r2SCAN+rVV10 predicts that monoclinic silver uranium sulfide (Ag2U3S8) in C2/m, no. 12 has a conduction-band density-of-states effective mass of 1.6 m₀, an effective density of states at the conduction band edge at room temperature of 4.9e+19 cm^-3, a splitting between the lowest CB and the next like-spin CB of 0.33 eV, an energy separation to the opposite-spin conduction band minimum of 0.22 eV, a hole effective mass mh* of 1.7 m₀ and a density of states effective mass of holes of 3.8 m₀.